DFT results

Ti2TaGe2(100) surface [P4/mbm], 10.2 Å thick
functional: HSE03+SOC
remark: doubtful: it includes the strain energy of another functional's geometry
surface formation energy: 2.5 J/m^2

InAlBSb3(010) surface [Imm2], 4.2 Å thick
functional: r2SCAN+D3(BJ)
surface formation energy: 0.6 J/m^2